C12H12Cl2N2O4S (P-1, #2)
functional: r2SCAN+rVV10
CB effective mass me* at 21° from the a* direction: 4.2 m_0
electron effective mass me* (20° off the b-axis): 9.8 m_0